{"compound": "K3TlTe4", "space_group": "Immm", "method": "r²SCAN+rVV10", "energy above the convex hull [meV per atom]": 103, "crystal binding energy relative to isolated atoms [eV/atom]": 2.63, "Fermi-level density of states [per eV per atom]": 0.10, "bare Sommerfeld coefficient [mJ/(mol K²)]": 1.76, "D_calc [g cm⁻³]": 4.13, "formation enthalpy with spin-orbit coupling [eV/atom]": -0.726}